First-principles data

Compound & Symmetry & Case & Theory & Remark & Result \\
\hline
2H-tungsten telluride & No. 194 & Pb replacing W, 1 in 8 & TASK & doubtful: the moment doesn't fit the electron count, so bands are partly filled on this k-mesh & net spin moment of the cell 1.869 μB; largest spin moment on one atom 0.545 μB \\
CuIn & No. 194 & - & r2SCAN meta-GGA & - & energy of formation 0.0 eV per atom \\
K3VBr6 & No. 167 & - & r2SCAN+U+rVV10 & - & energy above hull 0.0 meV/atom; density 3.37 g/cm³ \\
Dy2CdTe4 & No. 227 & - & r2SCAN+rVV10 & - & band centre from the valence band top (filled shells, Te 5p) -1.97 eV \\
YFe(AsO4)2 & I-4m2 & - & r2SCAN+U & - & energy above hull 95 meV/atom; density 4.85 g/cm³ \\
cubic antiperovskite Sr3GeO & - & - & r2SCAN meta-GGA & doubtful & lowest optical phonon at the zone centre (negative if imaginary) 21.29 cm⁻¹ \\
BiZnO3 & No. 2 & - & r2SCAN meta-GGA & - & bulk over shear modulus 2.07; longitudinal sound speed 4.47 km/s; transverse sound speed 2.42 km/s; mean sound speed 2.70 km/s; Debye temperature 347 K; minimum lattice thermal conductivity 0.96 W/(m K) \\
VMnCo4Si2 & R-3m & - & r2SCAN + SOC & - & orbital moments (spins along c, V) 0.006 μB \\
SrPd2Si2 & No. 129 & - & r2SCAN meta-GGA & - & volume 19 Å³ per atom \\
RuRh2Ga3 & No. 123 & - & r2SCAN meta-GGA & - & electron phonon coupling lambda 0.26; three lowest branches share of lambda 46 %; superconducting temperature 0.00 K; superconducting temperature anisotropic 1.6 K; Sommerfeld coefficient with phonon enhancement 4.6 mJ/(K² mol of formula units); states of both spins at Fermi level 0.26 per eV per atom \\
ordered Ta1.5Nb0.5Ru & No. 65 & - & r2SCAN meta-GGA & - & colour CIELAB (L*) 83; colour CIELAB (a*) -2; colour CIELAB (b*) 2; colour CIELAB (C*) 2 \\
Sc4Au3In & No. 166 & (11-20) slab, 12.0 Å film & SOGGA & - & density of states within about 0.2 eV of the Fermi level 0.892 states/eV per atom \\
KSmSiSe4 & No. 4 & - & r2SCAN+rVV10 & - & electron density of states mass 2.2 m_e; effective density of conduction states at 300 K 7.9e+19 per cm³; distance to the next conduction band 0.39 eV; hole mass 0.90 m_e; hole density of states mass 2.3 m_e; effective density of valence states at 300 K 8.7e+19 per cm³ \\
K2BaSnI6 & No. 146 & at 4 GPa & HSE06 hybrid DFT & - & calculated smallest direct gap 3.474 eV; hole mass (harmonic mean over directions) 2.029 m_e \\
nickel monoxide & No. 166 & +0.75% uniaxial strain along [1-100] & HSE06 hybrid DFT & doubtful & mean electron mass 0.98 electron masses \\
ZrTcSb & No. 139 & - & r2SCAN meta-GGA & - & quadrupole coupling size (Tc) 18.5 MHz; highest NQR line (Tc) 3.05 MHz; field gradient Vzz (Sb) -3.83 ×10²¹ V/m²; field gradient's asymmetry (Sb) 0.00; quadrupole coupling size (Sb) 50.3 MHz; highest NQR line (Sb) 15.1 MHz \\